Crystal & Symmetry & Functional & Remark & Result \\
\hline
Hf1 Tc1 Ti2 & Immm, no. 71 & DFT-r2SCAN & - & conventional cell volume (8 atoms) 139.2 Å³ \\
Au2 V1 & I4/mmm, no. 139 & SCAN+rVV10 & not the ground state & conventional cell volume (6 atoms) 96.78 Å³ \\
KNaZrF6 & P312 & DFT-PBE & - & conventional cell volume 151.4 Å³; number of atoms in the cell 9 \\
B2 Ba1 Co2 & I4/mmm, no. 139 & DFT-r2SCAN & - & conventional cell volume (Z = 2) 149.2 Å³ \\
Ag1 Al1 Ga2 Y1 & F222, no. 22 & r2SCAN+D3(BJ)-ATM & - & conventional cell volume 374.0 Å³; number of atoms in the cell 20; volume per atom 18.70 Å³ \\
Sr2Ni4Mg3Zn3 & Cmmm & DFT-r2SCAN & - & conventional cell volume 435.6 Å³; number of formula units Z 2; volume per atom 18.15 Å³ \\
ZrNb2N3 & P-62m & DFT-r2SCAN & - & conventional cell volume 135.1 Å³; number of formula units Z 2 \\
Fe1 Ni3 & R-3m, no. 166 & DFT-PBE & - & conventional cell volume (hexagonal axes, Z = 3) 133.2 Å³; volume per atom 11.10 Å³ \\
Al2AsP & I-42d & DFT-r2SCAN & - & conventional cell volume 346.9 Å³; number of formula units Z 4 \\
ZnV2O6 & Pbcn & DFT-r2SCAN & - & conventional cell volume (36 atoms) 361.1 Å³; volume per atom 10.03 Å³ \\
CoCl2 & P-3m1 & SCAN+rVV10 & - & conventional cell volume (Z = 1) 61.33 Å³ \\
ordered Al$_{2}$Ge$_{0.5}$Si$_{0.5}$O$_{5}$ & Amm2, no. 38 & DFT-PBEsol & - & conventional cell volume (32 atoms) 307.8 Å³ \\